Simulation summary

At the r2SCAN+rVV10 with HSE06 band edges level, F-43m GaAs(110) on Fm-3m RbF(100), fit 2 shows a valence offset (film less substrate) of 2.28 eV and a conduction offset (film less substrate) of -4.16 eV.

At the r²SCAN level, AlRh2La2 (space group Cmce, orthorhombic) shows a states at the Fermi level per eV per atom of its element (La 5d) of 0.96, a states at the Fermi level per eV per atom of its element (La 4f) of 0.12, a states at the Fermi level per eV per atom of its element (Rh 4d) of 0.41 and a states at the Fermi level per eV per atom of its element (Al 3p) of 0.82.

At the r2SCAN+rVV10 shifted to the HSE06 gap level, AcPrS3 (space group Pnma, orthorhombic) shows a refractive index at 589 nm (along a) of 2.67, a refractive index at 589 nm (along b) of 2.69 and a refractive index at 589 nm (along c) of 2.71.

At the r²SCAN level, Sn4RhNiCa2 (space group Amm2, orthorhombic) shows an elastic constant (C11) of 110 GPa, an elastic constant (C12) of 77.3 GPa, an elastic constant (C13) of 36.3 GPa, an elastic constant (C22) of 135 GPa, an elastic constant (C23) of 40.9 GPa and an elastic constant (C33) of 93.6 GPa.